Compound  Space group  Theory  Unit cell volume (12 atoms) [Å³]  Volume per atom [Å³]
hexagonal Nb2CuZn3 intermetallic  P63/mmc  r2SCAN+rVV10  171.5  14.29